Calculations on AuSbSe (Pmn21, No. 31) with r2SCAN+rVV10 yield an energy above hull of 57 meV/atom, a cohesive energy of 3.22 eV/atom, a states at Fermi level of 0.19 per eV per atom, an unenhanced Sommerfeld coefficient of 1.32 mJ/(mol K²), a density of 8.59 g/cm³ and a formation energy with spin-orbit coupling of -0.113 eV/atom. With r²SCAN, we obtain for Li3Sc3SnGe2 (P-62m) an energy above hull of 0.0 meV/atom, a cohesive energy of 3.81 eV/atom, a states at Fermi level of 0.12 per eV per atom, an unenhanced Sommerfeld coefficient of 2.52 mJ/(mol K²), a density of 4.24 g/cm³ and a formation energy with spin-orbit coupling of -0.717 eV/atom. With r²SCAN, we obtain for Ag5Al (C2/m, No. 12) an energy above hull of 27 meV/atom, a cohesive energy of 3.02 eV/atom, a states at Fermi level of 0.28 per eV per atom, an unenhanced Sommerfeld coefficient of 3.90 mJ/(mol K²) and a density of 9.28 g/cm³. Calculations on CrNi5Ir2 (Pbam) with r²SCAN yield an energy above hull of 100 meV/atom, a cohesive energy of 5.12 eV/atom, a states at Fermi level of 1.08 per eV per atom, an unenhanced Sommerfeld coefficient of 20.32 mJ/(mol K²), a density of 12.69 g/cm³ and a formation energy with spin-orbit coupling of -0.001 eV/atom.